DFT results

We ran r2SCAN+rVV10 on C8H13NO3 in #2 and found that its electrons per atom (filled shells, N 2p) is 3.2 and its band centre from the valence band top (filled shells, N 2p) is -3.25 eV.

When pyrochroite MnO2H2 in #164 is calculated with r2SCAN+U+rVV10, the electrons per atom (filled shells, Mn 3d) is 5.2, the band centre from the valence band top (filled shells, Mn 3d) is -2.28 eV, the electrons per atom (filled shells, O 2p) is 5.2, the band centre from the valence band top (filled shells, O 2p) is -4.47 eV, the electrons per atom (filled shells, H 1s) is 0.3 and the band centre from the valence band top (filled shells, H 1s) is -7.22 eV.

We ran r²SCAN on Ir6SrSiSb3 in #187 and found that its electrons per atom (filled shells, Ir 5d) is 8.2, its band centre from the Fermi level (filled shells, Ir 5d) is -3.25 eV, its electrons per atom (filled shells, Si 3p) is 2.8, its band centre from the Fermi level (filled shells, Si 3p) is -5.65 eV, its electrons per atom (filled shells, Sb 5s) is 1.6 and its band centre from the Fermi level (filled shells, Sb 5s) is -10.88 eV.

When RhGeRuO6 in #102 is calculated with r²SCAN, the electrons per atom (filled shells, Rh 4d) is 7.0, the band centre from the Fermi level (filled shells, Rh 4d) is -3.19 eV, the electrons per atom (filled shells, Ge 4s) is 0.6, the band centre from the Fermi level (filled shells, Ge 4s) is -8.84 eV, the electrons per atom (filled shells, Ge 4p) is 0.9 and the band centre from the Fermi level (filled shells, Ge 4p) is -6.34 eV.

When ZnNi2La2 in #127 is calculated with r²SCAN, the electrons per atom (filled shells, La 5d) is 2.6, the band centre from the Fermi level (filled shells, La 5d) is -2.10 eV, the electrons per atom (filled shells, La 4f) is 0.2, the band centre from the Fermi level (filled shells, La 4f) is -1.47 eV, the electrons per atom (filled shells, Ni 3d) is 8.9 and the band centre from the Fermi level (filled shells, Ni 3d) is -1.78 eV.

When TiLiRbSe3 in #15 is calculated with r2SCAN+rVV10, the electrons per atom (filled shells, Rb 4p) is 6.0, the band centre from the valence band top (filled shells, Rb 4p) is -10.57 eV, the electrons per atom (filled shells, Ti 3d) is 2.6, the band centre from the valence band top (filled shells, Ti 3d) is -2.39 eV, the electrons per atom (filled shells, Se 4p) is 4.9 and the band centre from the valence band top (filled shells, Se 4p) is -2.16 eV.

When Lu3B5O12 in #53 is calculated with r²SCAN, the electrons per atom (filled shells, O 2p) is 4.9 and the band centre from the valence band top (filled shells, O 2p) is -3.25 eV.

We ran r2SCAN+rVV10 on Sn5Te7 in P-3m1 and found that its electrons per atom (filled shells, Sn 5s) is 1.7, its band centre from the Fermi level (filled shells, Sn 5s) is -6.76 eV, its electrons per atom (filled shells, Sn 5p) is 2.2, its electrons per atom (filled shells, Te 5s) is 1.8, its band centre from the Fermi level (filled shells, Te 5s) is -11.25 eV and its electrons per atom (filled shells, Te 5p) is 4.2.

When Ag2GeO3 in P212121 is calculated with r²SCAN, the electrons per atom (filled shells, O 2p) is 5.0 and the band centre from the valence band top (filled shells, O 2p) is -4.02 eV.

We ran r²SCAN on TlMnRhSe3 in Cmcm and found that its electrons per atom (filled shells, Tl 6s) is 1.9, its band centre from the valence band top (filled shells, Tl 6s) is -5.14 eV, its electrons per atom (filled shells, Tl 6p) is 1.0, its electrons per atom (filled shells, Mn 3d) is 5.4, its band centre from the valence band top (filled shells, Mn 3d) is -2.78 eV and its electrons per atom (filled shells, Rh 4d) is 8.0.

We ran r²SCAN on Zn4AuPt3Ba2 in #115 and found that its electrons per atom (filled shells, Ba 5p) is 6.0, its band centre from the Fermi level (filled shells, Ba 5p) is -13.45 eV, its electrons per atom (filled shells, Pt 5d) is 9.5, its band centre from the Fermi level (filled shells, Pt 5d) is -2.87 eV, its electrons per atom (filled shells, Au 5d) is 9.8 and its band centre from the Fermi level (filled shells, Au 5d) is -4.86 eV.

When Bi4La2O9 in #5 is calculated with r²SCAN, the electrons per atom (filled shells, La 5d) is 1.1, the band centre from the valence band top (filled shells, La 5d) is -3.01 eV, the electrons per atom (filled shells, La 4f) is 0.2, the band centre from the valence band top (filled shells, La 4f) is -1.94 eV, the electrons per atom (filled shells, Bi 6s) is 1.7 and the band centre from the valence band top (filled shells, Bi 6s) is -8.67 eV.

When TaYbO4 in #15 is calculated with r²SCAN, the electrons per atom (filled shells, Yb 5d) is 1.1, the band centre from the valence band top (filled shells, Yb 5d) is -3.46 eV, the electrons per atom (filled shells, Yb 4f) is 13, the band centre from the valence band top (filled shells, Yb 4f) is -1.32 eV, the electrons per atom (filled shells, Ta 5d) is 2.4 and the band centre from the valence band top (filled shells, Ta 5d) is -3.89 eV.

When Ni9TiGe2 in #123 is calculated with r²SCAN, the electrons per atom (filled shells, Ge 4p) is 3.1 and the band centre from the Fermi level (filled shells, Ge 4p) is -4.96 eV.

When CdCuTl2Cl5 in #36 is calculated with r2SCAN+rVV10, the electrons per atom (filled shells, Tl 6s) is 1.9, the band centre from the valence band top (filled shells, Tl 6s) is -4.63 eV, the electrons per atom (filled shells, Tl 6p) is 0.8, the electrons per atom (filled shells, Cu 3d) is 9.8, the band centre from the valence band top (filled shells, Cu 3d) is -0.79 eV and the electrons per atom (filled shells, Cd 4d) is 10.

When Co2TaScSb2 in #31 is calculated with r²SCAN, the electrons per atom (filled shells, Sb 5s) is 1.5, the band centre from the valence band top (filled shells, Sb 5s) is -10.20 eV, the electrons per atom (filled shells, Sb 5p) is 3.7 and the band centre from the valence band top (filled shells, Sb 5p) is -3.66 eV.

When CoLiFr2F6 in #12 is calculated with r2SCAN+U, the electrons per atom (filled shells, Co 3d) is 6.6, the band centre from the valence band top (filled shells, Co 3d) is -4.37 eV, the electrons per atom (filled shells, F 2p) is 5.7 and the band centre from the valence band top (filled shells, F 2p) is -1.91 eV.

We ran r²SCAN on ZnLa4C in #15 and found that its electrons per atom (filled shells, La 5d) is 2.2, its band centre from the Fermi level (filled shells, La 5d) is -1.33 eV, its electrons per atom (filled shells, La 4f) is 0.1, its band centre from the Fermi level (filled shells, La 4f) is -1.21 eV, its electrons per atom (filled shells, Zn 3d) is 9.9 and its band centre from the Fermi level (filled shells, Zn 3d) is -7.09 eV.

When Ni11HfP in #12 is calculated with r²SCAN, the electrons per atom (filled shells, Hf 5d) is 3.0, the band centre from the Fermi level (filled shells, Hf 5d) is -3.13 eV, the electrons per atom (filled shells, Ni 3d) is 8.8, the band centre from the Fermi level (filled shells, Ni 3d) is -2.17 eV, the electrons per atom (filled shells, P 3p) is 3.8 and the band centre from the Fermi level (filled shells, P 3p) is -6.12 eV.

We ran r2SCAN+rVV10 on C9H10N6O9Zn in #2 and found that its electrons per atom (filled shells, N 2p) is 2.8, its band centre from the valence band top (filled shells, N 2p) is -5.48 eV, its electrons per atom (filled shells, H 1s) is 0.6 and its band centre from the valence band top (filled shells, H 1s) is -6.25 eV.

We ran r2SCAN+rVV10 on Lu3SCl7 in #156 and found that its electrons per atom (filled shells, Lu 5d) is 1.7, its electrons per atom (filled shells, Lu 4f) is 14, its band centre from the valence band top (filled shells, Lu 4f) is -3.13 eV, its electrons per atom (filled shells, S 3p) is 4.6, its band centre from the valence band top (filled shells, S 3p) is -0.60 eV and its electrons per atom (filled shells, Cl 3p) is 5.4.

When C3H10BaNO9P3 in #2 is calculated with r2SCAN+rVV10, the electrons per atom (filled shells, Ba 5p) is 6.0, the band centre from the valence band top (filled shells, Ba 5p) is -9.42 eV, the electrons per atom (filled shells, C 2p) is 3.2, the band centre from the valence band top (filled shells, C 2p) is -4.40 eV, the electrons per atom (filled shells, P 3p) is 1.3 and the band centre from the valence band top (filled shells, P 3p) is -4.74 eV.

When C24H30Fe4O14 in #2 is calculated with r2SCAN+rVV10, the electrons per atom (filled shells, Fe 3d) is 6.0, the band centre from the valence band top (filled shells, Fe 3d) is -4.01 eV, the electrons per atom (filled shells, H 1s) is 0.7, the band centre from the valence band top (filled shells, H 1s) is -6.17 eV, the electrons per atom (filled shells, C 2p) is 2.6 and the band centre from the valence band top (filled shells, C 2p) is -6.23 eV.

We ran r²SCAN on MgSrBa in #107 and found that its electrons per atom (filled shells, Ba 5p) is 6.0 and its band centre from the Fermi level (filled shells, Ba 5p) is -14.45 eV.

When GaRhHf4 in #97 is calculated with r²SCAN, the electrons per atom (filled shells, Hf 5d) is 3.0, the band centre from the Fermi level (filled shells, Hf 5d) is -1.67 eV, the electrons per atom (filled shells, Rh 4d) is 8.3, the band centre from the Fermi level (filled shells, Rh 4d) is -3.24 eV, the electrons per atom (filled shells, Ga 4s) is 1.1 and the band centre from the Fermi level (filled shells, Ga 4s) is -7.16 eV.

When Rb2NaAlAs2 in Ibam is calculated with r2SCAN+rVV10, the electrons per atom (filled shells, Rb 4p) is 6.0, the band centre from the valence band top (filled shells, Rb 4p) is -12.01 eV, the electrons per atom (filled shells, Al 3p) is 1.9, the electrons per atom (filled shells, As 4s) is 1.6, the band centre from the valence band top (filled shells, As 4s) is -9.62 eV and the electrons per atom (filled shells, As 4p) is 4.4.

When CaS in P63/mmc is calculated with r²SCAN, the electrons per atom (filled shells, S 3p) is 5.4 and the band centre from the valence band top (filled shells, S 3p) is -1.52 eV.

When C10H5ClF2N2OS in #2 is calculated with r2SCAN+rVV10, the electrons per atom (filled shells, N 2p) is 3.6, the band centre from the valence band top (filled shells, N 2p) is -5.36 eV, the electrons per atom (filled shells, S 3p) is 3.7, the band centre from the valence band top (filled shells, S 3p) is -3.88 eV, the electrons per atom (filled shells, Cl 3p) is 5.0 and the band centre from the valence band top (filled shells, Cl 3p) is -4.00 eV.

We ran r2SCAN+U on Pu2CrBa3O9 in #156 and found that its electrons per atom (filled shells, Pu 5f) is 4.8, its band centre from the valence band top (filled shells, Pu 5f) is -1.67 eV, its electrons per atom (filled shells, O 2p) is 4.9 and its band centre from the valence band top (filled shells, O 2p) is -2.66 eV.

When Ni3CoSe6 in R3 is calculated with r²SCAN, the electrons per atom (filled shells, Ni 3d) is 8.6, the band centre from the Fermi level (filled shells, Ni 3d) is -2.47 eV, the electrons per atom (filled shells, Co 3d) is 7.7, the band centre from the Fermi level (filled shells, Co 3d) is -1.92 eV, the electrons per atom (filled shells, Se 4p) is 4.4 and the band centre from the Fermi level (filled shells, Se 4p) is -3.81 eV.

We ran r²SCAN on Al3Au2IrZr3 in #189 and found that its electrons per atom (filled shells, Al 3p) is 2.5 and its band centre from the Fermi level (filled shells, Al 3p) is -3.21 eV.

We ran r²SCAN on Ir12Ba2Si7 in #174 and found that its electrons per atom (filled shells, Ba 5p) is 5.9, its band centre from the Fermi level (filled shells, Ba 5p) is -12.37 eV, its electrons per atom (filled shells, Ir 5d) is 8.1, its band centre from the Fermi level (filled shells, Ir 5d) is -3.13 eV, its electrons per atom (filled shells, Si 3p) is 2.8 and its band centre from the Fermi level (filled shells, Si 3p) is -4.63 eV.